Calculated properties

Crystal & Space group & Functional & Remark & Result \\
\hline
cubic Ca$_{6}$ZrSe$_{8}$ & Fm$\bar{3}$m, #225 & r2SCAN+rVV10 & - & magnetic moment 0.00 μB per formula unit \\
tetragonal TiAlV$_{2}$Pd$_{12}$ & I4/mmm, #139 & DFT-PBEsol & another spin order may be lower & net magnetisation per formula unit 1.55 Bohr magnetons \\
rhombohedral TlLaTe$_{2}$ & R$\bar{3}$m, #166 & r2SCAN+rVV10 & - & total magnetic moment 0.00 μB per formula unit \\
cubic Cs$_{2}$NaFeF$_{6}$ & Fm$\bar{3}$m, #225 & DFT-r2SCAN & doubtful: the cell isn't fully relaxed; other calculations of this phase find no net moment & net magnetisation per formula unit 5.0 Bohr magnetons \\
rhombohedral ZrBH & R$\bar{3}$m, #166 & DFT-PBE & - & total magnetic moment 0.00 μB/formula unit \\
A15 Ti$_{3}$Hg & - & DFT-r2SCAN & - & net moment per formula unit 0.00 μB \\
monoclinic Th$_{5}$Pd$_{2}$ & C2/c, #15 & DFT-r2SCAN & - & total spin moment 0.00 μB per formula unit \\
cubic PtCuNi & F$\bar{4}$3m, #216 & DFT-PBE & another spin order may be lower & magnetic moment 0.93 μB/formula unit \\
monoclinic NaCa$_{2}$ScO$_{4}$ & Cm, #8 & r2SCAN+rVV10 & - & total magnetic moment 0.00 μB/formula unit \\
tetragonal MoRe$_{2}$As$_{7}$ & I4/mmm, #139 & r2SCAN+rVV10 & - & net magnetic moment 0.00 μB per formula unit \\
rock-salt chromium nitride & - & rMS-RPBEl & not the ground state & magnetic moment 2.91 μB per formula unit \\
orthorhombic lithium perchlorate (LiClO$_{4}$) & Cmcm, #63 & rev-vdW-DF2 & - & total magnetic moment per formula unit 0.00 μB \\
hexagonal holmium manganite (HoMnO$_{3}$) & P6$_{3}$cm, #185 & vdW-DF2 & in its own antiferromagnetic order; 4f moments left out & total spin moment 0.00 μB per formula unit \\
SrTm2O4 & Pnma & r2SCAN+rVV10 & 4f moments left out & magnetic moment per formula unit 0.00 μB \\
Cd5Te4I2 & P-3m1 & optB86b-vdW & - & net moment 0.00 μB/formula unit \\
rhombohedral Na$_{2}$FeNbO$_{6}$ & R3, #146 & DFT-PBE & - & magnetic moment 0.00 μB per formula unit \\
monoclinic CrCoNi$_{3}$ & Cm, #8 & HSE12s & another spin order may be lower & total spin moment 9.42 μB per formula unit \\
orthorhombic MnFe$_{5}$PtNi & Amm2, #38 & GAM & another spin order may be lower & net magnetisation per formula unit 19.48 Bohr magnetons \\
tetragonal MnAu$_{4}$ & I4/m, #87 & DFT (LDA) & doubtful: it relaxed to a cell whose proportions differ from the given one's by over 8% & total magnetic moment 3.99 μB per formula unit \\
rhombohedral BaAlRhO$_{4}$ & R$\bar{3}$m, #166 & DFT-r2SCAN & - & total magnetic moment 0.00 μB per formula unit \\
tetragonal Y$_{9}$Rh$_{4}$Pd$_{23}$ & P4/mmm, #123 & DFT-r2SCAN & - & magnetic moment per formula unit 0.00 μB \\
GaSnAsS & R3m & DFT-PBE & - & net magnetic moment 0.00 μB/formula unit \\
monoclinic ZnIn$_{2}$SiN$_{4}$ & P2$_{1}$/c, #14 & DFT-r2SCAN & - & magnetic moment 0.00 μB/formula unit \\
Fr4SnTe4 & P-43n & r2SCAN+rVV10 & - & magnetic moment 0.00 μB per formula unit \\